compound	space group	theory	remark	net moment [μB/atom]
FeHfZn2	#156	r2SCAN	the magnetic order is undecided	0.4